First-principles data

r2SCAN+rVV10 predicts that Ge1 Te4 Ti1 [Cmc21, orthorhombic] has an elastic modulus c11 of 92.7 GPa, an elastic modulus c12 of 14.4 GPa, an elastic modulus c13 of 15.6 GPa, an elastic modulus c22 of 30.6 GPa, an elastic modulus c23 of 15.0 GPa and an elastic modulus c33 of 80.8 GPa. r2SCAN+rVV10 predicts that C10H9N3O2 [P-1, triclinic] has an E_hull of 394 meV/atom, an E_coh of 4.93 eV/atom and a ρ_calc of 1.50 g/cc. r2SCAN with HSE06's shift predicts that a-B0.5Al0.36Ca0.14O1.43 (remark: a learned potential made the glass) has a calculated optical band gap (Tauc) of 6.70 eV and a refractive index n at λ = 633 nm of 1.574. DFT (r2SCAN) predicts that Bi1 Ca2 Nb1 O6 [Cmc21, orthorhombic] has a frequency ω of the strongest infrared-active mode of 698 1/cm, a highest infrared intensity among the vibrational modes of 1213 km/mol, a total intensity of the IR-active modes of 7286 km/mol and an ωLO,max of 843 1/cm.